DFT results

According to r²SCAN + SOC, orthorhombic InBa2SbS5 (space group Cmc2_1, orthorhombic) has a undoped conductivity over relaxation time (a, 900 K) of 0.0025 ×10¹⁸ per Ω m s, a undoped conductivity over relaxation time (b, 900 K) of 0.00016 ×10¹⁸ per Ω m s and a undoped conductivity over relaxation time (c, 900 K) of 0.00062 ×10¹⁸ per Ω m s.
At the r2SCAN level, orthorhombic Ir5CaP2 (space group Immm, orthorhombic) shows a states at the Fermi level per eV per atom of its element (Ca 3d) of 0.14, a states at the Fermi level per eV per atom of its element (Ir 5d) of 0.59 and a states at the Fermi level per eV per atom of its element (P 3p) of 0.16.
According to r2SCAN, monoclinic TiZr3Hf2N6 (space group C2/m, monoclinic) has an elastic constant (C44) of 194 GPa, an elastic constant (C55) of 190 GPa, an elastic constant (C66) of 159 GPa, an elastic constant (C15) of -43.4 GPa, an elastic constant (C25) of 37.2 GPa and an elastic constant (C35) of -0.3 GPa.
According to HSE06, Ba2TbNbO6 (space group I4/m) has an electronic permittivity of 4.23, a refractive index of 2.06, a birefringence of 0.013, a reflectance below the gap of 0.119 and an electronic polarisability of 18.8 Å³ per formula unit.
According to r²SCAN+U, tetragonal FeSr2SbO6 (space group I4/m, tetragonal) has a field gradient Vzz (Sb) of 0.82 ×10²¹ V/m², a field gradient's asymmetry (Sb) of 0.00, a quadrupole coupling size (Sb) of 10.8 MHz and a highest NQR line (Sb) of 3.23 MHz.
At the r²SCAN+U+rVV10 level, Mo2NCl7 (space group P-1) shows a magnetisation of 0.091 T.
At the r²SCAN + SOC level, orthorhombic Sc2SeS2 (space group Immm, orthorhombic) shows a undoped conductivity over relaxation time (a, 900 K) of 0.00082 ×10¹⁸ per Ω m s, a undoped conductivity over relaxation time (b, 900 K) of 0.00030 ×10¹⁸ per Ω m s and a undoped conductivity over relaxation time (c, 900 K) of 0.00061 ×10¹⁸ per Ω m s.
According to HSE06, orthorhombic InSr3P3 (space group Pnma, orthorhombic) has a lattice thermal conductivity along a at 300 K by the Boltzmann equation in HSE06 of 1.25 W/(m K), a lattice thermal conductivity along b at 300 K by the Boltzmann equation in HSE06 of 2.95 W/(m K), a lattice thermal conductivity along c at 300 K by the Boltzmann equation in HSE06 of 1.51 W/(m K), a free path beyond which half of the heat is carried at 300 K by the Boltzmann equation in HSE06 of 20.4 nm, a mean lattice thermal conductivity with one isotope of each element at 300 K by the Boltzmann equation in HSE06 of 1.91 W/(m K) and a share of the heat-carrying phonons' scattering that is by four-phonon collisions at 300 K by the Boltzmann equation in HSE06 of 7.7 %.
According to r²SCAN + SOC, hole transport in monoclinic BiGeTe3 (space group C2/m, monoclinic) (remark: The undoped crystal's own electrons and holes change the coefficient by 10 μV/K or more up to 10²⁰ per cm³ at 300 K, up to 10²¹ at 600 K and up to 10²¹ at 900 K, and the second set's often at heavier doping and lower temperature too. Those values, of which some even have their sign reversed, hang on the overlap, and on giving electrons and holes the same relaxation time. r2SCAN can close a real gap. HSE06 gives these bands no gap) has a Seebeck coefficient at 300 K (doping 1e+20 per cm³) of 64 μV/K and a Seebeck coefficient at 300 K (doping 1e+21 per cm³) of 41 μV/K.
At the r2SCAN level, orthorhombic Al2ZnMgAs2Te2 (space group Pmc2_1, orthorhombic) shows an energy of formation of -0.65 eV per atom.
According to r²SCAN + SOC, monoclinic Ir2Rh3Ni3 (space group C2/m, monoclinic) has a magnetic anisotropy constant of 1.27 MJ/m³, a magnetic anisotropy energy of 0.20 meV per magnetic atom, a magnetic anisotropy field of 7.8 T, a magnetic hardness parameter of 3.10, a bound on the energy product of 33 kJ/m³ and a spin magnetisation of 0.41 T.
According to r²SCAN+rVV10, monoclinic AuCs6I2Br3 (space group C2/m, monoclinic) has a hole mass (along b) of 2.9 m_e and a hole mass (along c) of 39 m_e.
At the r2SCAN level, double perovskite OsInSr2O6 shows a rms displacement along one axis at 298 K (Sr) of 0.085 Å, a rms displacement along one axis at 298 K (In) of 0.061 Å, a rms displacement along one axis at 298 K (Os) of 0.053 Å and a rms displacement along one axis at 298 K (O) of 0.090 Å.
At the r²SCAN with HSE06 band edges level, Ge on the Ti site (Ge_Ti) in rhombohedral PZT 50/50 (space group R3m, rhombohedral) (under the most favorable growth conditions for the defect) (remark: further charges may be stable) shows a formation energy with Fermi level at valence band top (charge +2) of 0.57 eV, a formation energy with Fermi level at valence band top (charge +1) of 0.24 eV and a formation energy with Fermi level at valence band top (charge 0) of 0.33 eV.
According to optPBE-vdW, tetragonal CaLiRbTe2 (space group I-4m2, tetragonal) has an energy of formation of -1.28 eV per atom.
According to HSE06, Al at a substitutional site next to interstitial C (Al_C–C_i) in cubic carbon (space group Fd-3m, cubic) (remark: Al_C–C_i(+3) has rearranged away from the named sites; Al_C–C_i(+3) may not be converged; Al_C–C_i(+2) has rearranged away from the named sites) has a transition level above valence band (+3/+2) of 0.64 eV and a transition level below conduction band (+3/+2) of 4.66 eV.
According to r²SCAN+rVV10, orthorhombic LuSbS3 (space group Pnma, orthorhombic) has an energy of formation of -1.31 eV per atom.
At the HSE06 + SOC level, holes in Na2ZnGeO4 (space group Pc) (remark: The holes are so heavy that they may hop rather than move in bands, which the calculation assumes) shows a highest power factor over relaxation time (300 K) of 11 ×10¹⁰ W/(m K² s), a highest power factor over relaxation time (600 K) of 12 ×10¹⁰ W/(m K² s) and a highest power factor over relaxation time (900 K) of 12 ×10¹⁰ W/(m K² s).
At the HSE06 level, Al on the Y site next to Si on the Y site (Al_Y–Si_Y) in cubic yttrium oxide shows a binding energy (positive if they attract) (Fermi level at mid-gap) of 0.69 eV and a binding energy (positive if they attract) (between neutral defects) of 0.71 eV.
According to RPBE, monoclinic TiFeBa3N4 (space group C2/c, monoclinic) (compare: mixture) has a volume in RPBE of 20.70 Å³ per atom, a formation energy in RPBE of -0.756 eV per atom and a largest moment on an atom in RPBE of 2.04 μB.
According to MS1, orthorhombic Ga2Pt3Mg3 (space group Immm, orthorhombic) (remark: doubtful: it includes the strain energy of another functional's geometry) has an energy of formation of -0.71 eV per atom.
At the r²SCAN+rVV10 with HSE06 band edges level, Tl on the Se site (Tl_Se) in rhombohedral DyTlSe2 (space group R-3m, rhombohedral) (remark: further charges may be stable; 4f levels left out) shows a transition level above valence band (+3/+2) of 0.15 eV, a transition level below conduction band (+3/+2) of 1.55 eV, a transition level above valence band (+2/+1) of 0.30 eV, a transition level below conduction band (+2/+1) of 1.40 eV, a transition level above valence band (+1/0) of 0.46 eV and a transition level below conduction band (+1/0) of 1.24 eV.
According to r²SCAN+rVV10 and r²SCAN, rhombohedral Bi6Ca8Sr (space group R-3, rhombohedral) has a hole Frohlich coupling of 0.888, a hole polaron binding of 18 meV, a hole polaron mass of 0.40 m_e and a mean longitudinal polar phonon of 20 meV.
According to r2SCAN, LaBiO3 (space group R-3) has a hole mass (in the ab plane) of 1.8 m_e and a hole mass (along c) of 43 m_e.
At the r²SCAN+rVV10 level, Sr3LaP3 (space group P213) (at 300 K) shows a lattice thermal conductivity of 2.0 W/(m K), an isotopically pure lattice thermal conductivity of 2.0 W/(m K), a lattice thermal conductivity in 100 nm grains of 1.5 W/(m K), a lattice thermal diffusivity of 1.4 mm²/s, an isochoric heat capacity of 1.42 MJ/(m³ K) and a heat capacity weighted anharmonic linewidth percent of frequency of 1.9.
At the r2SCAN level, the (010) surface of Ca2Cd3Sn6 (space group Cmcm) shows a work function of 4.08 eV.
According to r²SCAN+rVV10, trigonal Sn3TiSSe7 (space group P3m1, trigonal) (remark: doubtful: it includes the strain energy of another functional's geometry) has an energy of formation of -0.66 eV per atom.
At the r2SCAN level, orthorhombic BiGa2Sb (space group Pmm2, orthorhombic) shows an energy relative to the P-4m2 order with 17% unlike pairs of 1.055 meV/atom.
At the r²SCAN + SOC level, orthorhombic Cs3HSe (space group Pmmn, orthorhombic) shows a valence spin splitting of 0.00 meV, a valence spin splitting coefficient α of 0.00 eV Å, a conduction spin splitting of 0.00 meV and a conduction spin splitting coefficient α of 0.00 eV Å.
According to r2SCAN, monoclinic PtPd6Ti2 (space group C2/m, monoclinic) has a states at the Fermi level of 0.73 per eV per atom.
At the r²SCAN + SOC level, electrons as charge carriers in tetragonal Bi2Ba5OTe (space group P4/mmm, tetragonal) (remark: The undoped crystal's own electrons and holes change the coefficient by 10 μV/K or more up to 10¹⁹ per cm³ at 600 K and up to 10¹⁹ at 900 K, and the second set's often at heavier doping and lower temperature too. Those values, of which some even have their sign reversed, hang on the gap, and on giving electrons and holes the same relaxation time. r2SCAN usually makes a gap too narrow) shows a Seebeck coefficient at 900 K (doping 1e+19 per cm³) of -148 μV/K, a Seebeck coefficient at 900 K (doping 1e+20 per cm³) of -190 μV/K and a Seebeck coefficient at 900 K (doping 1e+21 per cm³) of -104 μV/K.
At the r2SCAN level, the (01-15) surface of AuInO2 (space group R-3m) (ending in half a plane of Au over O) shows a tensile surface stress averaged over directions of 0.4 N/m.